Computed values

We ran r2SCAN on ordered TiPdAgIn0.5Al0.5 (P-4m2) and found that its elastic tensor component C11 is 211 GPa, its elastic tensor component C12 is 69.8 GPa, its elastic tensor component C13 is 129 GPa, its elastic tensor component C33 is 144 GPa, its elastic tensor component C44 is 77.5 GPa and its elastic tensor component C66 is 18.3 GPa.
When ZnMg2N2 (C2/m) is calculated with r2SCAN shifted to the HSE06 gap, the theoretical offset of the absorption onset above the band gap is 0.06 eV, the direct optical absorption onset E_onset at 10 μm⁻¹ is 3.33 eV, the direct absorption coefficient at 589 nm is 2.3 per μm and the ideal solar cell efficiency η (thickness L = 0.5 μm, direct absorption) is 25.0 %.
We ran r2SCAN on In3Ni2Ca3 (C2/m) and found that its mean net atomic charge of Ca from Bader analysis is 1.33 e, its mean net atomic charge of Ni from Bader analysis is -0.81 e and its mean net atomic charge of In from Bader analysis is -0.79 e.
We ran r2SCAN on YNi2As2 (P4/nmm) and found that its partial DOS of Y 4d states at EF per eV and Y atom is 0.31, its partial DOS of Ni 3d states at EF per eV and Ni atom is 0.41, its partial DOS of As 4s states at EF per eV and As atom is 0.021 and its partial DOS of As 4p states at EF per eV and As atom is 0.21.
When CaCuSi2 (Cmcm) is calculated with r2SCAN, the 3d orbital population per Cu atom (occupied states) is 9.7, the normalized first moment of the occupied Cu 3d projected density of states about EF is -4.04 eV, the 3p orbital population per Si atom (occupied states) is 3.3 and the normalized first moment of the occupied Si 3p projected density of states about EF is -3.44 eV.
We ran r2SCAN+rVV10 on PtPdSe4 (C2/m) and found that its ρλ figure of merit along the worst transport axis is 30.8 ×10⁻¹⁶ Ω m².
When silicon carbide (P3m1) (-3% axial strain in the [11-20] direction) is calculated with PBEsol, the frequency of the lowest Γ-point optical mode (negative values denote imaginary frequencies) is 159.5 cm^-1.
We ran r2SCAN+U on In3Hg2CeBr6 (C2/m) and found that its net magnetization is 0.08 μ_B/atom.